Simulation summary

optB88-vdW run on hafnium titanium silicide Hf2TiSi2 [P4/mbm] finished: volume of the unit cell = 173.0 Å³, number of formula units Z = 2, volume per atom = 17.30 Å³